{"compound": "PdPt4Zn2", "space_group": "R-3m", "method": "r²SCAN", "CIELAB lightness L*": 84, "CIE a*": 1, "CIELAB b* (+ yellow, − blue)": 5, "C*_ab": 5}
{"compound": "defect chalcopyrite CdAl2Te4", "space_group": "I-4", "system": "interstitial Te", "method": "r2SCAN+rVV10 with HSE06 band edges", "remark": "further charges may be stable", "zero-phonon transition energy for electron capture by the q = +1 defect [eV]": 1.88, "Franck–Condon relaxation energy on electron trapping by the +1 charge state [eV]": 0.39, "mean energy of the phonons coupled to electron capture by a center of charge +1 [meV]": 18, "S (Huang–Rhys, lower bound) for e⁻ capture at q = +1": 21.4, "classical activation energy for non-radiative electron capture by a centre of charge +1 [eV]": 1.43, "peak emission energy E_em for electron capture at charge +1 (if radiative) [eV]": 1.49}
{"compound": "BaBi₄O₆Br₂", "space_group": "No. 139", "method": "r2SCAN+rVV10", "plasma frequency [eV]": 1.00, "v_F,rms [×10⁵ m/s]": 2.58, "ρ_0λ product [×10⁻¹⁶ Ω m²]": 176, "ħω_p,min [eV]": 0.11, "ω_p,max [eV]": 1.22, "ρλ product along the best axis [×10⁻¹⁶ Ω m²]": 118}
{"compound": "Sb6S4Se2Te3", "space_group": "Cm", "method": "rev-vdW-DF2", "remark": "doubtful: the gap is so narrow that the bands may be inverted", "m_e* [m_e]": 0.32}
{"compound": "Na₂ThF₆", "space_group": "No. 150", "method": "r²SCAN", "remark": "signs depend on the cell's orientation", "clamped-ion electro-optic coefficient r11 [pm/V]": 0.30, "clamped-ion electro-optic coefficient r41 [pm/V]": 0.00}
{"compound": "Rb₂CoI₄", "space_group": "No. 11", "method": "r2SCAN+U+rVV10 shifted to the HSE06 gap", "direct absorption onset at α = 1 μm⁻¹ [eV]": 3.49, "calculated E_onset − E_g [eV]": 0.11, "direct absorption onset at α = 10 μm⁻¹ [eV]": 3.79, "direct contribution to the absorption coefficient at 589 nm [per μm]": 0.00, "photovoltaic efficiency limit of a 0.5 μm film from direct optical transitions [%]": 1.3}
{"compound": "YbB12", "space_group": "Fm-3m", "method": "r²SCAN", "Yb 5d PDOS at E_F (states/eV/Yb atom)": 0.049, "Yb 4f PDOS at E_F (states/eV/Yb atom)": 2.83, "B 2p PDOS at E_F (states/eV/B atom)": 0.039}
{"compound": "La₄CuIn", "space_group": "No. 15", "method": "r²SCAN", "formation energy per atom [eV atom⁻¹]": -0.2}
{"compound": "ordered Ta₁.₅Nb₁.₅Sn", "space_group": "No. 99", "method": "r²SCAN", "formation energy per atom [eV atom⁻¹]": 0.0}
{"compound": "ScSbSe₃", "space_group": "No. 160", "method": "r2SCAN+rVV10", "average on-site harmonic force constant for scandium [N/m]": 116, "average on-site harmonic force constant for antimony [N/m]": 98, "average on-site harmonic force constant for selenium [N/m]": 89}
{"compound": "Ca2Zn2Sn", "space_group": "Cmmm", "method": "r²SCAN", "N(E_F) including spin-orbit coupling [per eV per atom]": 0.38}
{"compound": "MnPaNSe2", "space_group": "P4/nmm", "method": "r²SCAN", "N(E_F) including spin-orbit coupling [per eV per atom]": 0.17}